DFT results

[r²SCAN+SOC] C6H6AgClO4 (space group Cmcm): valence spin splitting = 0.00 meV, valence spin splitting coefficient α = 0.00 eV Å, conduction spin splitting = 0.00 meV, conduction spin splitting coefficient α = 0.00 eV Å
[r2SCAN] La4Pt2Ag5 (space group P2/m): plasma frequency = 3.05 eV, rms Fermi velocity = 3.72 ×10⁵ m/s, resistivity times mean free path = 21.3 ×10⁻¹⁶ Ω m², lowest plasma frequency = 2.72 eV, highest plasma frequency = 3.25 eV, resistivity times mean free path along best axis = 19.2 ×10⁻¹⁶ Ω m²
[HSE06] AgNbSe3 (space group Cmcm) (remark: doubtful: it includes the strain energy of another functional's geometry): energy of formation = -0.66 eV/atom
[HSE06] Ag8PdZnAl2 (space group I4mm), far pair (remark: doubtful: it includes the strain energy of another functional's geometry): interaction energy of the pair (negative for attraction) = 0.156 eV